DFT results

At the r2SCAN+rVV10 level, ordered MnTe0.5Se1.5 (space group #6) shows a calculated E_g (1L) of 0.00 eV.

According to r2SCAN+rVV10, InGaSn2S5 (space group Cmc21) has a calculated E_g (1L) of 1.90 eV, a calculated minimum direct band gap of the monolayer of 2.25 eV and a calculated monolayer band gap with spin-orbit coupling of 1.89 eV.

According to hybrid DFT (HSE06), Co(PF6)2 (space group #2) has a calculated E_g (1L) of 5.34 eV.

According to hybrid DFT (HSE06), Tl2TeF (space group #12) has a calculated E_g (1L) of 2.16 eV.